DFT results

- Yb3OSF5 [Pm]: r2SCAN computed energy band gap 0.0 eV
- Ag2Mg5Cd3I18 (1 1 1) [C2]: r2SCAN+rVV10 γ_surf 0.2 J/m²